First-principles data

According to DFT (r2SCAN), Au2Pd6B (space group P-3m1, No. 164) has a conventional cell volume of 133.1 Å³ and a number of formula units Z of 1.

According to DFT (PBE), MoCrO6 (space group P4/mmm, No. 123) has a unit cell volume (8 atoms) of 104.3 Å³.

At the DFT (r2SCAN) level, A15 HgTi3 shows a volume of the conventional unit cell of 138.1 Å³, a number of formula units Z of 2 and a volume per atom of 17.26 Å³.

According to SevenNet-l3i5 (machine-learned potential), TiHf2O6 (space group Immm, No. 71) has a volume of the unit cell of 187.2 Å³, a number of formula units Z of 2 and a volume per atom of 10.40 Å³.

According to r2SCAN+rVV10, RaBa2Cl6 (space group P-3m1) has a volume of the conventional unit cell of 298.1 Å³ and a number of formula units Z of 1.

According to DFT (PBEsol), SnGa2CuSr (space group Imm2, No. 44) has a unit cell volume (10 atoms) of 210.3 Å³ and a volume per atom of 21.03 Å³.

At the DFT (PBE) level, Li2HfF6 (space group P-31m) shows a unit cell volume (9 atoms) of 103.2 Å³.

According to PET-MAD-S 1.6 (machine-learned potential), NiAs-type MoN has a unit cell volume of 40.00 Å³, a number of atoms in the cell of 4 and a volume per atom of 10.00 Å³.

According to DFT (r2SCAN), ScRhCu3Zn (space group R3m) has a cell volume (hexagonal axes, 18 atoms) of 242.8 Å³.

According to DFT (PBEsol), Li2NaSe2S7 (space group Imm2, No. 44) has a volume of the unit cell of 487.8 Å³ and a number of formula units Z of 2.

At the DFT (r2SCAN) level, Zn2SrLi2Si2 (space group R-3m, No. 166) shows a unit cell volume (hexagonal axes, 21 atoms) of 387.9 Å³.

At the PBEsol+D3(BJ) level, Cs2MgI2Cl2 (space group I4/mmm) shows a unit-cell volume of 473.6 Å³ and a number of formula units Z of 2.